Na$_3$Ni$_3$PtO$_8$ (C2/m) by r²SCAN+U => unit cell volume (30 atoms) 324.9 Å³
Mo$_7$B$_2$ (P2$_1$/m) by DFT-r2SCAN => unit cell volume (18 atoms) 240.8 Å³
Cs$_4$Fe$_2$O$_5$ (C2/c) by PBE+U => unit cell volume (Z = 4) 1042 Å³, volume per atom 23.68 Å³
SnAs$_2$O$_4$ (P2$_1$/c) by DFT-r2SCAN => unit cell volume 474.3 Å³, number of atoms in the cell 28
AlGa3P2AsSb (Pmm2) by DFT-r2SCAN => unit cell volume (8 atoms) 183.1 Å³
SrAu2Zn2 (Fmmm) by MACE-MPA-0 (machine-learned potential) => unit cell volume (20 atoms) 441.4 Å³
α′-Ag$_3$In (Pm$\bar{3}$m) by revPBE => unit cell volume 78.22 Å³, number of atoms in the cell 4
LuHfH4 (P4/mmm) by r²SCAN+rVV10 => unit cell volume (6 atoms) 55.86 Å³
Sn$_2$SSe$_3$ (P3m1) by SevenNet-l3i5+D3(BJ) (machine-learned potential) => unit cell volume 151.9 Å³, number of formula units Z 1
Cd$_3$ZnS$_4$ (R3m) by MACE-MPA-0 (machine-learned potential) => unit cell volume (hexagonal axes) 593.7 Å³, number of formula units Z 3
La$_5$CoAu$_2$ (Pbam) by DFT-r2SCAN => unit cell volume (Z = 2) 465.3 Å³
GaAlB$_2$Sb$_4$ (Amm2) by DFT (LDA) => unit cell volume 357.1 Å³, number of formula units Z 2
RhCoAl2 (P4/mmm) by DFT-PBEsol => unit cell volume (Z = 1) 49.32 Å³, volume per atom 12.33 Å³
Nb$_5$Si$_2$S$_4$ (I4/mcm) by DFT-r2SCAN => unit cell volume 961.0 Å³, number of atoms in the cell 44, volume per atom 21.84 Å³
V$_6$N (P$\bar{3}$1m) by DFT-r2SCAN => unit cell volume 86.62 Å³, number of formula units Z 1
RbICl (P-1) by rev-vdW-DF2 => unit cell volume 237.5 Å³, number of atoms in the cell 6
BeCuAgSiS$_4$ (I$\bar{4}$) by DFT-r2SCAN => unit cell volume 286.2 Å³, number of formula units Z 2
Mg$_3$Cd$_5$Zn$_2$S$_6$Se$_4$ (P1) by DFT-PBEsol => unit cell volume 482.8 Å³, number of formula units Z 1
Hg$_2$Be$_3$S$_2$Te$_3$ (Imm2) by DFT-r2SCAN => unit cell volume 471.6 Å³, number of formula units Z 2
In$_2$GaAl$_3$N$_6$ (P31c) by PET-MAD-S 1.6+D3(BJ) (machine-learned potential) => unit cell volume (Z = 2) 290.0 Å³
Mn$_5$PdCo$_6$ (Cmmm) by DFT-r2SCAN => unit cell volume (Z = 2) 292.5 Å³, volume per atom 12.19 Å³
Ga6P2AsSb3 (P3m1) by DFT-r2SCAN => unit cell volume (12 atoms) 298.3 Å³, volume per atom 24.86 Å³
AgBi$_2$S$_3$Br (P2$_1$/m) by SevenNet-0 (machine-learned potential) => unit cell volume (Z = 2) 347.6 Å³
Ti$_3$GaN (Pm$\bar{3}$m) by DFT-r2SCAN => unit cell volume (Z = 1) 68.50 Å³